La4Mg3Ni2 in P2/m | DFT-r2SCAN | energy above the convex hull: 0.0 meV per atom | atomization energy per atom: 3.55 eV/atom | density of states at the Fermi level: 0.96 per eV per atom | band value of the electronic specific heat coefficient: 20.25 mJ/(mol K²) | density: 5.08 g/cc